First-principles data

Ca2CdZnTe4 (space group I-4) | r2SCAN+D4 | conventional cell volume (16 atoms): 592.0 Å³
TiRuPdPt (space group Pmmm) | r2SCAN | unit cell volume: 57.98 Å³ | number of formula units Z: 1
lanthanum fluorosulfide (space group P6_3/mmc) | AM05 | unit cell volume: 114.5 Å³ | number of formula units Z: 2
InGaS2 (space group P3m1) | LDA | unit cell volume: 181.0 Å³ | number of formula units Z: 2